Calculated properties

Zn2Sn2Sb3As [C2] | r²SCAN+rVV10, harmonic | lowest r2SCAN vibrational frequency among modes that double the unit cell (negative for an imaginary mode): 38 cm-1 | ω_max(Γ) (r2SCAN, no LO-TO splitting): 228 cm-1 | lowest zone-center optical phonon frequency from r2SCAN (imaginary modes shown as negative): 50 cm-1 | mean vibrational frequency from the r²SCAN functional: 135 cm-1 | r2SCAN ZPE: 25.2 meV per atom | ratio of upper to lower edge energy of the lowest-energy phonon gap with the r2SCAN meta-GGA (taken as 1 if gapless): 1.05
Bi₂O₂Te [I4/mmm] | r²SCAN+rVV10 | formation energy: -1.0 eV per atom
CuPbNaS₂ [P2/c] | HSE06 | theoretical direct gap E_g^dir: 2.71 eV | theoretical E_gap with SO coupling: 1.58 eV | theoretical direct gap E_g,dir with spin-orbit coupling included: 2.50 eV
IrBr₃ [C2/m] | r²SCAN+rVV10 | elastic constant C44: 7.2 GPa | elastic constant C55: 7.5 GPa | elastic constant C66: 24.1 GPa | elastic constant C15: 0.0 GPa | elastic constant C25: -0.9 GPa | elastic constant C35: -0.5 GPa